When FeF₂ (P4₂/mnm) is calculated with GGA-PBEsol (remark: not the ground state), the unit-cell volume (Z = 2) is 70.13 Å³ and the volume per atom is 11.69 Å³.

We ran MACE-MPA-0 (machine-learned potential) on Sr₂PdSn₃ (Cm) and found that its unit cell volume (12 atoms) is 339.1 Å³.

When BaSrCl₄ (P4/mmm) is calculated with PBEsol+D3, the unit cell volume is 174.8 Å³, the number of formula units Z is 1 and the volume per atom is 29.13 Å³.

We ran MACE-MPA-0+D3(BJ) (machine-learned potential) on Na₃PSe₄ (P-42₁c) and found that its unit-cell volume is 371.9 Å³ and its number of atoms in the cell is 16.

When Cu2HgGeSe2Te2 (P1) is calculated with GGA-PBEsol, the conventional cell volume is 406.0 Å³ and the number of atoms in the cell is 16.

When Cu3Al (P4/mmm) is calculated with GGA-PBEsol, the unit cell volume (4 atoms) is 48.09 Å³.

When Hf2Zr8ZnSb5 (I422) is calculated with r2SCAN meta-GGA, the conventional cell volume (Z = 2) is 690.9 Å³.

We ran r2SCAN meta-GGA on ordered K₀.₅Na₁.₅O (Imma) and found that its unit cell volume (24 atoms) is 440.3 Å³ and its volume per atom is 18.34 Å³.

We ran GGA-PBEsol on La₈AgGa₂ (C2/m) and found that its unit cell volume is 646.9 Å³ and its number of atoms in the cell is 22.

We ran GGA-PBE on LaNi₂BO₆ (R32) and found that its unit cell volume (hexagonal axes) is 310.7 Å³ and its number of formula units Z is 3.

We ran DFT-LDA on HfIrRhNi (Pmmm) and found that its unit-cell volume is 55.54 Å³, its number of formula units Z is 1 and its volume per atom is 13.89 Å³.

When rock salt GaAs is calculated with GFN1-xTB (tight binding), the unit cell volume (8 atoms) is 157.1 Å³ and the volume per atom is 19.64 Å³.

We ran vdW-DF-cx on NaCl-type SnSe and found that its unit cell volume is 213.0 Å³ and its number of formula units Z is 4.

When K2Pb2AsSb (P3m1) is calculated with HSE06 hybrid DFT, the unit cell volume is 216.7 Å³ and the number of atoms in the cell is 6.

We ran GGA-PBEsol on CuZr2 (I4/mmm) and found that its cell volume (6 atoms) is 112.0 Å³ and its volume per atom is 18.67 Å³.

When NiPtO₃ (R-3) is calculated with GGA-PBEsol (remark: not the ground state), the unit cell volume (hexagonal axes, Z = 6) is 309.7 Å³.

When WRuN₂ (P3m1) is calculated with GGA-PBEsol, the cell volume V (Z = 1) is 44.57 Å³.

When fluorite CaF₂ is calculated with GGA-PBEsol, the cell volume is 159.8 Å³ and the number of formula units Z is 4.

We ran r²SCAN+U on MnAlTeO₆ (C2/c) and found that its volume of the conventional unit cell (Z = 4) is 370.8 Å³.

When Pd2AuCu3 (P4/mmm) is calculated with PET-OMAD-S (machine-learned potential), the conventional cell volume (6 atoms) is 80.10 Å³.

When SrZnAsF (P4/nmm) is calculated with HSE06 hybrid DFT, the unit-cell volume is 155.5 Å³ and the number of atoms in the cell is 8.

We ran rev-vdW-DF2 on Ge₂Sc (Fmmm) and found that its unit-cell volume is 229.9 Å³, its number of formula units Z is 4 and its volume per atom is 19.16 Å³.

We ran r2SCAN meta-GGA on NbSi₂N₄ (P6₃/mmc) and found that its unit-cell volume is 151.3 Å³ and its number of formula units Z is 2.

We ran HSE06 hybrid DFT on Ti4ZrC4 (I4/m) and found that its cell volume V (18 atoms) is 211.5 Å³.

We ran PET-OMat-S (machine-learned potential) on ordered Ga₀.₂Al₀.₈Sb (R3m) and found that its volume of the conventional unit cell (hexagonal axes) is 905.7 Å³, its number of atoms in the cell is 30 and its volume per atom is 30.19 Å³.

We ran r2SCAN meta-GGA on Y₂MgPd₅Zn₂ (P4/mbm) and found that its unit cell volume is 351.2 Å³, its number of atoms in the cell is 20 and its volume per atom is 17.56 Å³.

We ran r2SCAN meta-GGA on K2PtCl6-type K₂SiH₆ and found that its volume of the unit cell is 466.6 Å³ and its number of atoms in the cell is 36.

We ran GGA-PBEsol on Ta₂NbPO₁₀ (Pmm2) and found that its volume of the unit cell is 159.4 Å³ and its number of atoms in the cell is 14.

When Hg3CdSeSTe2 (Pm) is calculated with r2SCAN meta-GGA, the unit cell volume is 503.5 Å³ and the number of atoms in the cell is 16.

We ran SOGGA on TaRuCoAl (F-43m) and found that its cell volume (Z = 4) is 217.5 Å³.

We ran GGA-PBEsol on ordered Na₀.₅Li₀.₅NbO₃ (R3) and found that its conventional cell volume (hexagonal axes) is 340.2 Å³ and its number of atoms in the cell is 30.

We ran r²SCAN+rVV10 on Hf₂Te₅ (P2₁/m) and found that its unit cell volume (Z = 2) is 444.2 Å³.